Formula	Space group	Functional	Remark	Result
tetragonal niobium(III) nitride (NbN)	I41md, No. 109	DFT (r2SCAN)	-	unit cell volume 86.95 Å³; number of atoms in the cell 8; volume per atom 10.87 Å³
orthorhombic BaGa2Se2Te2	Cccm, No. 66	r²SCAN+SOC	-	unit cell volume 925.8 Å³; number of atoms in the cell 28
triclinic EuZnIn12Se7S7	P1, No. 1	r²SCAN+rVV10	-	unit cell volume 790.4 Å³; number of atoms in the cell 28
InAl3O6	Cm	DFT (r2SCAN)	-	unit cell volume 210.9 Å³; number of formula units Z 2
orthorhombic KHTe	Amm2, No. 38	r²SCAN+rVV10	-	unit cell volume (6 atoms) 179.8 Å³
orthorhombic LaCu5In	Pnnm, No. 58	DFT (r2SCAN)	-	unit cell volume (Z = 8) 902.2 Å³; volume per atom 16.11 Å³
hexagonal KSnP	P63mc, No. 186	MS2	-	unit cell volume 175.7 Å³; number of formula units Z 2
hexagonal Hg3S2Te	P63mc, No. 186	DFT (r2SCAN)	-	unit cell volume (12 atoms) 348.5 Å³; volume per atom 29.04 Å³
orthorhombic MoGaO4	Cmmm, No. 65	PET-OMat-S (machine-learned potential)	doubtful: it relaxed to a cell whose proportions differ from the given one's by over 8%	unit cell volume 131.6 Å³; number of atoms in the cell 12
Cd3Ga3Sb3SeS2	Cm	DFT-LDA	-	unit cell volume 637.6 Å³; number of atoms in the cell 24
TlNi2Se2	I4/mmm	DFT (r2SCAN)	-	unit cell volume (Z = 2) 202.2 Å³
rhombohedral GeBiSbS4	R3m, No. 160	rev-vdW-DF2	-	unit cell volume (hexagonal axes, 21 atoms) 502.3 Å³; volume per atom 23.92 Å³
SnCdSe2	P63mc	vdW-DF2	-	unit cell volume (Z = 2) 286.1 Å³; volume per atom 35.76 Å³
rhombohedral SrC6	R-3m, No. 166	hybrid DFT (HSE06)	-	unit cell volume (hexagonal axes) 237.0 Å³; number of formula units Z 3; volume per atom 11.29 Å³
Cs2N5(N3)	Imm2	hybrid DFT (HSE06)	-	unit cell volume (20 atoms) 408.2 Å³; volume per atom 20.41 Å³
rhombohedral Ca2La2Zn3	R-3m, No. 166	DFT (r2SCAN)	-	unit cell volume (hexagonal axes) 601.6 Å³; number of formula units Z 3; volume per atom 28.65 Å³